We ran r2SCAN meta-GGA on SnCa₂Te₃ (I4/mmm) and found that its magnetic moment is 0.00 μB/formula unit.
When Mo₃Fe₄O₁₄ (I4̄2m) is calculated with r²SCAN+U, the total magnetic moment is 0.00 μB/formula unit.
We ran r2SCAN meta-GGA on ZnCo₂Cs₂O₄ (C2/c) and found that its total spin moment is 0.00 μB/formula unit.
When BaAgVTe3 (P21/m) is calculated with HSE06 hybrid DFT, the magnetic moment is 2.00 μB/formula unit.
When cinnabar-type mercury(II) selenide is calculated with r2SCAN meta-GGA, the magnetic moment per formula unit is 0.00 μB.
When Cr₂IrSbO₈ (Cmmm) is calculated with DFT-LDA (remark: another spin order may be lower), the total magnetization is 4.02 μB per formula unit.
When Mg4Cd11ZnTe16 (I-42m) is calculated with HSEsol, the total magnetic moment is 0.00 μB/formula unit.
When ZrScN (P6₃mc) is calculated with r2SCAN meta-GGA, the total magnetic moment is 0.00 μB per formula unit.
When GdRhBi (P63mc) is calculated with r2SCAN meta-GGA, the total magnetization is 0.00 μB per formula unit.
We ran r²SCAN+rVV10 on BiSb₃Te₆ (R3̄m) and found that its magnetic moment per formula unit is 0.00 μB.
When Na2SrTa2O7 (I4/mmm) is calculated with r2SCAN meta-GGA, the magnetic moment per formula unit is 0.00 μB.
We ran r²SCAN+rVV10 on ScCuKSe₃ (Cmcm) and found that its magnetic moment is 0.00 μB per formula unit.
We ran DFT (PBEsol) on CoMnO₂ (I4₁/amd) (remark: another spin order may be lower) and found that its magnetic moment per formula unit is 6.77 μB.
When Zn₄AgMn₃ (Cmmm) is calculated with DFT-LDA (remark: another spin order may be lower), the net magnetic moment is 8.14 μB per formula unit.
We ran r2SCAN meta-GGA on Ga₂Ru₂Ge (I4mm) and found that its magnetic moment is 0.00 μB per formula unit.
When cobalt gallate (CoGa₂O₄) (Imma) is calculated with optB88-vdW (remark: in its own antiferromagnetic order), the magnetic moment per formula unit is 0.00 μB.
We ran r²SCAN+rVV10 on Ir₂Ba₉ (Im3̄) (remark: the magnetic order is undecided) and found that its magnetic moment is 0.83 μB per formula unit.
We ran r2SCAN meta-GGA on lithium hexafluorophosphate (LiPF₆) (Cmc2₁) and found that its total magnetization is 0.00 μB per formula unit.
When AlBiS₃ (Pm) is calculated with r²SCAN+rVV10, the magnetic moment is 0.00 μB/formula unit.
When Rh₃W (P6₃/mmc) is calculated with r2SCAN meta-GGA, the total spin moment is 0.00 μB per formula unit.
When V₂ZnMg₃O₈ (R3̄m) is calculated with HSE06 hybrid DFT (remark: another spin order may be lower), the total spin moment per formula unit is 2.00 μB.
When MgNi6Ga6 (Immm) is calculated with r2SCAN meta-GGA, the total magnetization is 0.62 μB per formula unit.
We ran r²SCAN+rVV10 on Ni₂SeS (R3̄m) and found that its net magnetic moment is 0.00 μB per formula unit.
When ReMoS₃Te (P3m1) is calculated with PBE+D3(BJ), the magnetic moment per formula unit is 0.26 μB.
When Ba₃SbBr₃ (Pm3̄m) is calculated with r²SCAN+rVV10, the net moment is 0.00 μB/formula unit.
When MoTeS (F-43m) is calculated with r²SCAN+D4 (remark: the magnetic order is undecided), the magnetic moment is 0.2 μB/formula unit.
When GdSI (Pmmn) is calculated with r²SCAN+rVV10, the total spin moment is 0.00 μB per formula unit.
When RuPbO₃ (I4/mcm) is calculated with HSEsol (remark: another spin order may be lower), the net moment per formula unit is 2.0 μB.
When ZnY₅Sb₄ (I4/m) is calculated with r2SCAN meta-GGA, the net moment is 0.00 μB/formula unit.
We ran r2SCAN meta-GGA on Hf₄ZnC₂Bi₂ (R3m) and found that its total magnetization is 0.00 μB per formula unit.
When OsRhCa₂O₆ (P2₁/c) is calculated with r2SCAN meta-GGA (remark: the magnetic order is undecided), the magnetic moment per formula unit is 3.0 μB.
When OsZrSr₂O₆ (P4/mmm) is calculated with rSCAN (remark: another spin order may be lower), the magnetic moment is 2.02 μB per formula unit.